Simulation summary

## AuMg4Zn3 (No. 166), Ag atom occupying an Au lattice site (AgAu), 1/4 substitution
DFT (LDA) results
electronic density of states near the Fermi level (within about 0.4 eV): 0.300 states/eV per atom